First-principles data

Calculations on Sr3Ca3As4P2 (space group P-62m) with r2SCAN and r2SCAN+rVV10 yield a maximum Pockels coefficient r_max of 0.31 pm/V, a max. electro-optic FOM (n³r) of 4.65 pm/V and a maximum electro-optic figure of merit n³r/ε (ε along the field) of 0.48 pm/V. Calculations on ordered Hg₀.₅Zn₀.₅S (space group Pna2₁) with r²SCAN yield a maximum Pockels coefficient r_max of 7.22 pm/V, a max. electro-optic FOM (n³r) of 132 pm/V and a maximum electro-optic figure of merit n³r/ε (ε along the field) of 9.42 pm/V. With r²SCAN, we obtain for Cu1 S8 Sc5 (space group F-43m) a maximum Pockels coefficient r_max of 2.89 pm/V, a max. electro-optic FOM (n³r) of 57.1 pm/V, a maximum electro-optic figure of merit n³r/ε (ε along the field) of 3.90 pm/V and a refractive index of 2.704. Calculations on Nb1 O24 P6 Sb3 (space group R3) with r²SCAN yield a maximum Pockels coefficient r_max of 1.74 pm/V, a max. electro-optic FOM (n³r) of 10.0 pm/V and a maximum electro-optic figure of merit n³r/ε (ε along the field) of 0.93 pm/V. With r²SCAN, we obtain for YScSi2O7 (space group C2) a maximum Pockels coefficient r_max of 1.42 pm/V, a max. electro-optic FOM (n³r) of 7.87 pm/V and a maximum electro-optic figure of merit n³r/ε (ε along the field) of 0.83 pm/V. Calculations on Ca3Al3TaSi2O14 (space group P321) with r²SCAN yield a maximum Pockels coefficient r_max of 0.96 pm/V, a max. electro-optic FOM (n³r) of 5.10 pm/V and a maximum electro-optic figure of merit n³r/ε (ε along the field) of 0.37 pm/V.